Computed values

| crystal | symmetry | functional | result |
|---|---|---|---|
| Zr3Ti3NiSb2 | P-62m | DFT (r2SCAN) | E above hull 0.0 meV atom⁻¹; cohesive energy (E_coh) 5.16 eV per atom; total density of states (TDOS) at EF 0.56 per eV per atom; unrenormalized Sommerfeld coefficient γ0 11.79 mJ/(mol K²); density ρ 6.81 g/cm^3; heat of formation with spin-orbit effects included -0.615 eV per atom |
| LaNi2Zn | Pmmn | DFT (r2SCAN) | E above hull 21 meV atom⁻¹; cohesive energy (E_coh) 4.01 eV per atom; total density of states (TDOS) at EF 0.47 per eV per atom; unrenormalized Sommerfeld coefficient γ0 4.40 mJ/(mol K²); density ρ 7.43 g/cm^3 |
| HfMnSi | P-62m | DFT (r2SCAN) | E above hull 5 meV atom⁻¹; cohesive energy (E_coh) 5.47 eV per atom; total density of states (TDOS) at EF 0.35 per eV per atom; unrenormalized Sommerfeld coefficient γ0 2.46 mJ/(mol K²); density ρ 9.21 g/cm^3; heat of formation with spin-orbit effects included -0.719 eV per atom |
| Lu2Mo3Si4 | Pnma | DFT (r2SCAN) | E above hull 0.0 meV atom⁻¹; cohesive energy (E_coh) 5.63 eV per atom; total density of states (TDOS) at EF 0.24 per eV per atom; unrenormalized Sommerfeld coefficient γ0 5.13 mJ/(mol K²); density ρ 8.56 g/cm^3 |
| RhPdZn4 | C2/m | DFT (r2SCAN) | E above hull 64 meV atom⁻¹; cohesive energy (E_coh) 2.96 eV per atom; total density of states (TDOS) at EF 0.29 per eV per atom; unrenormalized Sommerfeld coefficient γ0 4.14 mJ/(mol K²); density ρ 9.49 g/cm^3 |
| TaNbO4 | Cmmm | DFT (r2SCAN) | E above hull 96 meV atom⁻¹; cohesive energy (E_coh) 7.08 eV per atom; total density of states (TDOS) at EF 0.45 per eV per atom; unrenormalized Sommerfeld coefficient γ0 6.30 mJ/(mol K²); density ρ 7.95 g/cm^3; heat of formation with spin-orbit effects included -2.782 eV per atom |
| La6Ir4Pd | I-42m | DFT (r2SCAN) | E above hull 80 meV atom⁻¹; cohesive energy (E_coh) 5.82 eV per atom; total density of states (TDOS) at EF 0.57 per eV per atom; unrenormalized Sommerfeld coefficient γ0 14.6 mJ/(mol K²); density ρ 10.03 g/cm^3; heat of formation with spin-orbit effects included -0.684 eV per atom |
| Ag8GaAl2 | C2/m | DFT (r2SCAN) | E above hull 38 meV atom⁻¹; cohesive energy (E_coh) 3.02 eV per atom; total density of states (TDOS) at EF 0.27 per eV per atom; unrenormalized Sommerfeld coefficient γ0 7.0 mJ/(mol K²); density ρ 8.92 g/cm^3 |
| Nd2Co12P7 | P-6 | DFT (r2SCAN) | E above hull 0.0 meV atom⁻¹; total density of states (TDOS) at EF 0.38 per eV per atom; unrenormalized Sommerfeld coefficient γ0 18.7 mJ/(mol K²); density ρ 7.83 g/cm^3; total magnetic moment μ_tot excluding 4f electrons 9.36 μB per formula unit |
| Hf4C2SeS | P-6m2 | DFT (r2SCAN) | E above hull 2 meV atom⁻¹; cohesive energy (E_coh) 7.17 eV per atom; total density of states (TDOS) at EF 0.14 per eV per atom; unrenormalized Sommerfeld coefficient γ0 2.64 mJ/(mol K²); density ρ 11.48 g/cm^3; heat of formation with spin-orbit effects included -1.393 eV per atom |
| BaAgGa3 | I4mm | DFT (r2SCAN) | E above hull 29 meV atom⁻¹; cohesive energy (E_coh) 3.09 eV per atom; total density of states (TDOS) at EF 0.39 per eV per atom; unrenormalized Sommerfeld coefficient γ0 4.65 mJ/(mol K²); density ρ 6.57 g/cm^3 |
| ZrCrGe | P-62m | DFT (r2SCAN) | E above hull 59 meV atom⁻¹; cohesive energy (E_coh) 4.90 eV per atom; total density of states (TDOS) at EF 0.46 per eV per atom; unrenormalized Sommerfeld coefficient γ0 3.27 mJ/(mol K²); density ρ 7.05 g/cm^3 |